Y2IrNi3 in R-3m; r2SCAN+rVV10; cell volume V (hexagonal axes): 280.5 Å³; number of formula units Z: 3
SiSb2Se4 in R-3m; rev-vdW-DF2; cell volume V (hexagonal axes, 21 atoms): 528.1 Å³
Cs2Zn3TeS3 in P21/c; HSEsol; cell volume V (36 atoms): 987.1 Å³
K2Cu9S7 in Imm2; r²SCAN; cell volume V: 623.5 Å³; number of formula units Z: 2
Li2NiCu9 in P-3m1; AM05; cell volume V (Z = 1): 135.7 Å³; volume per atom: 11.31 Å³
BaSiN2 in I-42d; TPSS; cell volume V (Z = 4): 231.9 Å³
Cs3Au3SbP in R3m; r2SCAN+rVV10; cell volume V (hexagonal axes, Z = 3): 814.1 Å³
Na2SiS3 in Cmc21; r²SCAN; cell volume V: 572.9 Å³; number of atoms in the cell: 24; volume per atom: 23.87 Å³
Sr2PdH4 in I4/mmm; SCAN; cell volume V (14 atoms): 208.0 Å³
NiAu5Sn6 in R-3; PET-OMat-S (machine-learned potential); cell volume V (hexagonal axes): 816.2 Å³; number of formula units Z: 3
Zr2As2Te in R-3m; r2SCAN+rVV10; cell volume V (hexagonal axes, 60 atoms): 1400 Å³
ZnSiN2 in R3m; r²SCAN; cell volume V (hexagonal axes, 12 atoms): 125.4 Å³
TaSnPt2Se8 in P2/m; rev-vdW-DF2; cell volume V (12 atoms): 275.3 Å³
AuZn2 in Fm-3m; GGA-PBEsol; cell volume V (Z = 4): 214.4 Å³
Zn4Te3O in P-43m; SevenNet-0 (machine-learned potential); cell volume V (8 atoms): 198.3 Å³
Ti2FeAl2 in I41/amd; r²SCAN; cell volume V: 313.0 Å³; number of atoms in the cell: 20